{"formula": "Hf2ZrTi3N6", "sg": "C2/m", "case": "at 3 GPa", "xc": "HSEsol+SOC", "atomic volume [Å³/atom]": 10.2}
{"formula": "tetragonal SrCa2SnO", "sg": "P4/mmm", "xc": "r2SCAN", "atomic volume [Å³/atom]": 24.1}
{"formula": "LaYRhAg", "sg": "F-43m", "xc": "r2SCAN", "atomic volume [Å³/atom]": 23.5}
{"formula": "Ba4Te3O", "sg": "Pm-3m", "xc": "r2SCAN", "atomic volume [Å³/atom]": 39.9}